- Rh2Te3 [No. 167]: r2SCAN wavelength (dip in reflectance) 670 nm, reflectance (dip in reflectance) 47 %
- SnZrSc2N [No. 123]: r2SCAN wavelength (dip in reflectance) 490 nm, reflectance (dip in reflectance) 34 %
- LuAu2 [I4/mmm]: r2SCAN wavelength (dip in reflectance) 420 nm, reflectance (dip in reflectance) 36 %
- Co3Ge [No. 63]: r2SCAN wavelength (dip in reflectance) 640 nm, reflectance (dip in reflectance) 53 %
- CuFeLa2C [No. 123]: r2SCAN wavelength (dip in reflectance) 600 nm, reflectance (dip in reflectance) 48 %
- In3Lu5 [No. 193]: r2SCAN wavelength (dip in reflectance) 670 nm, reflectance (dip in reflectance) 55 %
- Sc3Ru3Sn2Si [P-62m]: r2SCAN wavelength (dip in reflectance) 540 nm, reflectance (dip in reflectance) 46 %
- InHf2N [No. 194]: r2SCAN wavelength (dip in reflectance) 610 nm, reflectance (dip in reflectance) 50 %
- PdCa2H6 [No. 139]: r2SCAN wavelength (dip in reflectance) 410 nm, reflectance (dip in reflectance) 11 %
- SnY4Ge2 [No. 122]: r2SCAN wavelength (dip in reflectance) 450 nm, reflectance (dip in reflectance) 38 %
- IrRuSi2 [No. 8]: r2SCAN wavelength (dip in reflectance) 590 nm, reflectance (dip in reflectance) 42 %
- Nb2MoIn [P4/mmm]: r2SCAN wavelength (dip in reflectance) 660 nm, reflectance (dip in reflectance) 55 %
- Rh6Ce2H [No. 225]: r2SCAN wavelength (dip in reflectance) 510 nm, reflectance (dip in reflectance) 37 %
- Al4HfC4 [No. 164]: r2SCAN wavelength (dip in reflectance) 460 nm, reflectance (dip in reflectance) 20 %
- Ag3Mg6Ba2 [No. 189]: r2SCAN wavelength (dip in reflectance) 570 nm, reflectance (dip in reflectance) 71 %
- Sc5GeS4 [No. 87]: r2SCAN wavelength (dip in reflectance) 720 nm, reflectance (dip in reflectance) 19 %